Simulation summary

LDA run on Ga2S2Te (space group No. 109) finished: volume of the unit cell = 486.6 Å³, number of atoms in the cell = 20
AM05 run on Hf6N6TeS2 (space group P-31m) finished: volume of the unit cell = 220.4 Å³, number of atoms in the cell = 15
r²SCAN run on ErSnTe (space group No. 129) finished: unit-cell volume (Z = 2) = 165.5 Å³
r²SCAN run on BiLi3S3 (space group No. 148) finished: cell volume (hexagonal axes, 42 atoms) = 858.1 Å³
SevenNet-l3i5 (machine-learned potential) run on K2Zn6O7 (space group P42/mnm) finished: volume of the unit cell (30 atoms) = 410.9 Å³
r²SCAN run on ZrTi2N (space group Imma) finished: conventional cell volume (Z = 4) = 242.6 Å³
r²SCAN run on BBeMo (space group No. 63) finished: unit cell volume (12 atoms) = 121.9 Å³
PBE run on BNi5Se2 (space group No. 140) finished: cell volume (Z = 4) = 392.6 Å³
GFN1-xTB (tight binding) run on PbSe (space group No. 63) (remark: doubtful: it relaxed to a cell whose proportions differ from the given one's by over 8%) finished: cell volume (Z = 4) = 207.4 Å³
PET-OMAD-S (machine-learned potential) run on TaAs2 (space group I4/mmm) finished: cell volume V = 98.53 Å³, number of atoms in the cell = 6
r2SCAN+U+rVV10 run on Br6TcW (space group No. 162) finished: unit cell volume (8 atoms) = 228.2 Å³, volume per atom = 28.53 Å³
Stillinger-Weber (force field) run on Cd3Hg2SSe3Te (space group No. 8) finished: cell volume = 567.1 Å³, number of formula units Z = 2
r²SCAN run on BaBi2HfO8 (space group No. 12) finished: cell volume V = 381.1 Å³, number of atoms in the cell = 24
MACE-MPA-0 (machine-learned potential) run on ordered Ag6Si0.5Ge0.5SO8 (space group No. 119) finished: volume of the unit cell = 928.1 Å³, number of atoms in the cell = 64
r²SCAN run on H3O3Sc (space group No. 148) finished: cell volume V (hexagonal axes, Z = 12) = 728.3 Å³
r²SCAN run on PdTa2W (space group No. 129) finished: unit cell volume = 132.9 Å³, number of atoms in the cell = 8
HSE06 run on O4PbSr2 (space group No. 64) finished: unit cell volume = 448.3 Å³, number of atoms in the cell = 28
SevenNet-l3i5 (machine-learned potential) run on AlGaIrZr (space group No. 36) finished: unit cell volume = 273.0 Å³, number of atoms in the cell = 16
r2SCAN+rVV10 run on AgAlTeS (space group I212121) finished: volume of the conventional unit cell (16 atoms) = 403.4 Å³, volume per atom = 25.21 Å³
r2SCAN+SOC run on C2TaZr (space group No. 166) finished: unit-cell volume (hexagonal axes, 12 atoms) = 143.7 Å³
r²SCAN run on CdGeIn3N5 (space group No. 20) finished: conventional cell volume = 582.4 Å³, number of formula units Z = 4, volume per atom = 14.56 Å³
r²SCAN run on Ag4Mg8Y (space group No. 139) finished: volume of the conventional unit cell (Z = 2) = 535.3 Å³
PET-OMat-S (machine-learned potential) run on VMnFeGa (space group F-43m) finished: unit cell volume (16 atoms) = 192.1 Å³
PBEsol run on ordered Hf0.5Ti0.5O2 (space group No. 119) (remark: doubtful: two programs disagree under PBEsol) finished: cell volume V = 152.4 Å³, number of atoms in the cell = 12
r2SCAN+rVV10 run on K2La3Te4 (space group P-3m1) finished: cell volume V = 364.2 Å³, number of formula units Z = 1
r²SCAN run on Be4SeO7 (space group F-43m) finished: conventional cell volume = 405.8 Å³, number of formula units Z = 4
r²SCAN run on AgBaGaMg (space group No. 160) finished: unit-cell volume (hexagonal axes) = 340.8 Å³, number of formula units Z = 3
HSE06+D3(BJ) run on HfSeTaTe3 (space group No. 1) finished: unit cell volume (6 atoms) = 149.8 Å³
vdW-DF3-opt2 run on Cl2NbS2 (space group No. 12) finished: volume of the conventional unit cell (20 atoms) = 426.0 Å³
MACE-MPA-0+D3(BJ) (machine-learned potential) run on Mg2O4Sn (space group No. 36) finished: volume of the conventional unit cell (Z = 4) = 300.3 Å³, volume per atom = 10.72 Å³
r2SCAN+rVV10 run on AgAlSeTe (space group No. 9) finished: unit cell volume (16 atoms) = 434.2 Å³
PET-OMAD-S (machine-learned potential) run on Pt8In2As (space group P4/mmm) finished: conventional cell volume = 177.0 Å³, number of atoms in the cell = 11, volume per atom = 16.09 Å³